Simulation summary

Compound	Symmetry	Case	Functional	Result
hexagonal YPdIn	P-62m, #189	(10-10) slab, top layer half a layer of YPdIn, then In	DFT-r2SCAN	electron work function 3.85 eV
NZP-type RbTi<sub>2</sub>(PO<sub>4</sub>)<sub>3</sub>	-	-	DFT-PBE	formation energy -2.55 eV per atom
rhombohedral RaPb<sub>2</sub>(CO<sub>3</sub>)<sub>2</sub>F<sub>2</sub>	R-3m, #166	-	r2SCAN+rVV10	calculated direct gap E<sub>g</sub>^dir 4.68 eV; calculated E<sub>g</sub> (with SOC) 4.26 eV
tetragonal Pt<sub>5</sub>ZnAs	P4/mmm, #123	-	DFT-r2SCAN	total e–ph coupling constant 0.39; share of the total EPC constant due to the three lowest-frequency phonon branches 41 %; superconducting transition temperature 0.13 K; superconducting critical temperature T<sub>c</sub> (anisotropic calculation) 0.17 K; McMillan T<sub>c</sub> 0.16 K; Allen–Dynes T<sub>c</sub> 0.16 K